| Formula | Space group | System | Method | Result |
|---|---|---|---|---|
| diopside (CaMgSi$_2$O$_6$) | - | - | r2SCAN | average frequency weighted by the Ca partial VDOS 217 cm^-1; average frequency weighted by the Mg partial VDOS 337 cm^-1; average frequency weighted by the Si partial VDOS 588 cm^-1; average frequency weighted by the O partial VDOS 512 cm^-1 |
| Sc$_2$TeS$_2$ | Immm | at a temperature of 300 K | r2SCAN+rVV10 | κ$_{ph}$ 7.1 W m⁻¹ K⁻¹; κ$_L$ (isotopically pure) 7.3 W m⁻¹ K⁻¹; lattice thermal conductivity κ$_L$ for 100 nm grains 4.2 W m⁻¹ K⁻¹; lattice contribution to the thermal diffusivity 4.7 mm²/s; heat capacity at constant volume (C$_v$) 1.53 MJ/(m³ K); heat-capacity-weighted anharmonic linewidth (% of frequency) 3.3 |